AFQMC on cohesion (with the RPA's size correction) predicts that tetragonal Ga₂SiSe (I4̄2d, No. 122) has an auxiliary-field QMC cohesive energy E_coh of 3.612 eV/atom and a correlation share of E_coh of 42 %.

DFT (r2SCAN) gives the 237Np Mössbauer spectrum of orthorhombic NpPaCd₂O₈ (Cmmm, No. 65) a Np Mössbauer isomer shift with respect to NpAl₂ of -78 mm/s, a quadrupole coupling eQV_zz at the Np site of -163.01 mm/s, a main component Vzz of the EFG tensor at Np of -83.3 ×10²¹ V/m² and an asymmetry parameter of the electric field gradient at Np of 0.02.

DFT (r2SCAN) gives monoclinic SnPbMg₂Se₄ (P2/m, No. 10) a calculated electronic band gap of 0.8 eV.

r2SCAN+rVV10 gives orthorhombic AlBiSe₃ (Ama2, No. 40) an a-axis hole effective mass of 0.55 m0, a hole effective mass along [010] of 2.1 m0 and a mh* along c of 2.7 m0.

DFT (r2SCAN) gives tetragonal Ir₂NbZrCa (I4̄m2, No. 119) a formation energy per atom of -0.7 eV/atom.

DFT (r2SCAN) gives SrCaAg6 (Pmm2) a formation energy per atom of -0.2 eV/atom.

DFT (r2SCAN) gives LaNiPdAl (P63mc) a main component Vzz of the EFG tensor at La of -11.0 ×10²¹ V/m², an asymmetry parameter of the electric field gradient at La of 0.00, an unsigned quadrupole coupling constant (QCC) of La of 55.0 MHz, a highest NQR transition frequency for La of 11.8 MHz, a main component Vzz of the EFG tensor at Ni of 3.83 ×10²¹ V/m² and an asymmetry parameter of the electric field gradient at Ni of 0.00.

DFT (r2SCAN) predicts that cadmium silicon phosphide chalcopyrite (+0.75% (001) biaxial strain) has a hole eff. mass (directional harmonic avg.) of 0.290 m0, a strain energy of 0.760 meV/atom and a mean biaxial stress (tension positive) of 0.758 GPa. Experimentally, unstrained CdSiP2 (chalcopyrite, I-42d) has a hole mass of 0.7 m_e.

DFT (r2SCAN) predicts that rhombohedral GaRh₄Mg₃ (R3̄m, No. 166) has an ε2^inter(0.5 eV) of 48, an ε2^inter(0.75 eV) of 22, an ε2^inter(1 eV) of 15, an ε2^inter(1.25 eV) of 11, an ε2^inter(1.5 eV) of 10 and an ε2^inter(2 eV) of 13.

r2SCAN+rVV10 gives monoclinic PmCeCs₂Se₄ (P2/m, No. 10) a V/N of 34 A^3/atom.

r2SCAN with HSE06 band edges predicts that a substitutional sulfur impurity at the fluorine site in monoclinic CsSiP₂O₇F (P2₁, No. 4) (remark: further charges may be stable) has a number of unpaired electrons (q = +3) of 0.00, a number of unpaired electrons (q = +1) of 0.00, a number of unpaired electrons (q = 0) of 1 and a number of unpaired electrons (q = -1) of 0.00.

r2SCAN shifted to the HSE06 gap + SOC predicts that rhombohedral Ta₃Zn₂Bi₃O₁₄ (R3̄m, No. 166) has a refractive index in the long-wavelength limit of 2.41, an electronic dielectric constant of 5.82, a RI at 589 nm of 2.54, a long-wavelength birefringence of 0.084, a birefringence at 589 nm of 0.109 and an Abbe number (νd) of 14.

hybrid DFT (HSE06) gives ordered Hf₀.₅Zr₀.₅O₂ (P2₁/c, No. 14) a calculated min. direct gap of 5.39 eV and a calculated electronic band gap Eg with SOC included of 5.38 eV.

DFT (r2SCAN) gives monoclinic CoLa₂PN (P2₁/m, No. 11) a Drude plasma frequency of 1.77 eV, a root mean square (RMS) electron velocity on the Fermi surface of 2.59 ×10⁵ m/s, a ρ·λ of 43.5 ×10⁻¹⁶ Ω m², a smallest principal plasma frequency of 1.04 eV, a highest plasma frequency ωp in any direction of 2.64 eV and a resistivity–mean free path product along the best axis of 20.7 ×10⁻¹⁶ Ω m².

DFT (r2SCAN) gives Ge3Si4C3 (R3m) a V/N of 15 A^3/atom.

DFT (r2SCAN) predicts that rhombohedral ordered Hg₀.₈Zn₀.₂S₀.₈Se₀.₂ (R3m, No. 160) (lattice parameters set to Cd₄ZnS₄Se values) has a softest optical mode frequency at q = 0 (negative if unstable) of 16.70 1/cm.